Computed values

crystal & space group & method & cell volume [Å³] & number of formula units Z & volume per atom [Å³] \\
\hline
orthorhombic VW₂C₂ & Immm & PBEsol & 109.8 & 2 & 10.98 \\